With a dielectric-dependent hybrid with spin–orbit coupling, we obtain for β-Al$_{0.25}$In$_{0.25}$Ga$_{1.5}$O$_3$/β-AlGa$_{0.5}$In$_{0.5}$O$_3$ on a (010) β-In$_{0.25}$Ga$_{1.75}$O$_3$ substrate a conduction band offset of β-AlGa0.5In0.5O3 with respect to β-Al0.25In0.25Ga1.5O3 of 0.114 eV, a computed E$_g$(β-Al$_{0.25}$In$_{0.25}$Ga$_{1.5}$O$_3$) of 4.90 eV and a computed E$_g$(β-AlGa0.5In0.5O3) of 5.09 eV.
Calculations on the Br$_{\mathrm{S}}$ defect (site 3 of 3) in ordered Hf$_{0.5}$Zr$_{0.5}$S$_{1.5}$Te$_{0.5}$ [P$\bar{3}$m1] (1-in-18 replacement) with HSE06+D3(BJ) (remark: doubtful: it includes the strain energy of another functional's geometry) yield a ΔE$_{sub}$ of 0.4 eV.
With DFT-r2SCAN, we obtain for Cu4Au3Al2 [P-1] an Im ε$_{inter}$ at ħω = 0.5 eV of 116, an Im ε$_{inter}$ at ħω = 0.75 eV of 49, an Im ε$_{inter}$ at ħω = 1 eV of 27, an Im ε$_{inter}$ at ħω = 1.25 eV of 16, an Im ε$_{inter}$ at ħω = 1.5 eV of 12 and an Im ε$_{inter}$ at ħω = 2 eV of 8.7.
With optB88-vdW, we obtain for W$_4$VTa$_3$ [Cmmm] a DOS within ~0.2 eV of E$_F$ of 0.786 states/eV per atom.
With r2SCAN with spin–orbit coupling, we obtain for holes in Sc3IrO6 [R-3] (remark: The holes are so heavy that they may hop rather than move in bands, which the calculation assumes) a 300 K Seebeck coefficient when doped to 1e+18 carriers per cubic centimeter of 801 μV/K, a 300 K Seebeck coefficient when doped to 1e+19 carriers per cubic centimeter of 603 μV/K, a 300 K Seebeck coefficient when doped to 1e+20 carriers per cubic centimeter of 404 μV/K and a 300 K Seebeck coefficient when doped to 1e+21 carriers per cubic centimeter of 204 μV/K.
With DFT-r2SCAN, we obtain for MoSr$_3$O$_6$ [R$\bar{3}$] a formation energy relative to the convex hull of 27 meV per atom, a cohesive energy of 5.65 eV per atom and a crystallographic density D$_x$ of 4.74 g/cc.
Calculations on Al$_8$GaPd$_2$ [C2/m] with DFT-r2SCAN yield a L* of 87, a colour parameter a* of 0.00, a CIELAB yellow-blue coordinate b* of -2 and a C* of 3.
With DFT-r2SCAN, we obtain for BaGdPd2P2 [P63/mmc] a crystallographic density D$_x$ of 7.23 g/cc, a ΔE vs. competing phases of 3 meV per atom, a cohesive energy of 4.73 eV per atom and a D(E$_F$) of 0.26 per eV per atom.